{"compound": "Bi4O11V2", "space_group": "Cm", "method": "r²SCAN", "remark": "has imaginary modes", "most imaginary phonon frequency [cm-1]": -25, "highest phonon frequency [cm-1]": 980, "highest longitudinal phonon frequency at gamma [cm-1]": 971}
{"compound": "AlCoPdTi", "space_group": "F-43m", "method": "r²SCAN", "elastic constant (C11) [GPa]": 235, "elastic constant (C12) [GPa]": 135, "elastic constant (C44) [GPa]": 112}
{"compound": "HfSeTe", "space_group": "P-3m1", "method": "LDA", "remark": "doubtful: it includes the strain energy of another functional's geometry", "formation energy [eV/atom]": -1.1}
{"compound": "AuS2Y", "space_group": "R-3m", "method": "r2SCAN+rVV10", "remark": "has imaginary modes; without LO-TO splitting", "highest zone-center phonon frequency [cm-1]": 409}
{"compound": "C36H28CuN2O2", "space_group": "P-1", "method": "r2SCAN+rVV10", "other spins edge below the valence band top [eV]": 0.11, "other spins edge above the conduction band bottom [eV]": 0.43}
{"compound": "Mg3Pt2In", "space_group": "Fd-3m", "method": "r²SCAN", "permittivity at 633 nm (ε1)": -9.9, "permittivity at 633 nm (ε2)": 21}
{"compound": "(1 0 1) S4Sc2Sr surface", "space_group": "Pnma", "system": "S-terminated, with ScS beneath and, on the other side, S-terminated, with ScS, S and S beneath", "method": "r²SCAN", "mean surface energy [J/m²]": 0.78, "filled surface states above valence top [eV]": 0.17, "mean tensile surface stress averaged over directions [N/m]": 0.5}
{"compound": "HoAl3", "space_group": "Pm-3m", "method": "r2SCAN + SOC", "remark": "The undoped crystal's own electrons and holes change the coefficient by 10 μV/K or more up to 10²¹ per cm³ at 300 K, up to 10²¹ at 600 K and up to 10²¹ at 900 K, and the second set's often at heavier doping and lower temperature too. Those values, of which some even have their sign reversed, hang on the overlap, and on giving electrons and holes the same relaxation time. r2SCAN can close a real gap. In the DFT code and without spin-orbit coupling, HSE06 gives these bands no gap", "undoped conductivity over relaxation time (300 K) [×10¹⁸ per Ω m s]": 740, "undoped conductivity over relaxation time (600 K) [×10¹⁸ per Ω m s]": 740, "undoped conductivity over relaxation time (900 K) [×10¹⁸ per Ω m s]": 740}
{"compound": "AlIn2La9", "space_group": "P4/mmm", "method": "r²SCAN", "electrons per atom (filled shells, In 5p)": 2.1, "band centre from the Fermi level (filled shells, In 5p) [eV]": -1.20, "electrons per atom (filled shells, Al 3p)": 2.1, "band centre from the Fermi level (filled shells, Al 3p) [eV]": -1.17}
{"compound": "B2FeInO6", "space_group": "R-3", "method": "r2SCAN+U", "rms displacement at 298 K (Fe, c) [Å]": 0.064, "rms displacement at 298 K (Fe, perpendicular to c) [Å]": 0.061, "rms displacement at 298 K (In, c) [Å]": 0.063, "rms displacement at 298 K (In, perpendicular to c) [Å]": 0.061, "rms displacement at 298 K (B, c) [Å]": 0.073, "rms displacement at 298 K (B, perpendicular to c) [Å]": 0.062}
{"compound": "Hg2PbSe6Zn3", "space_group": "Pmm2", "method": "GGA-PBEsol", "mean electron effective mass [m_e]": 0.09}
{"compound": "HgS2Sn", "space_group": "P3m1", "system": "+1.5% uniaxial strain along [11-20], other dimensions held", "method": "r²SCAN", "remark": "doubtful: it relaxed to a cell whose proportions differ from the given one's by over 8%", "lowest optical phonon at the zone centre (negative if imaginary) [cm⁻¹]": 14.23}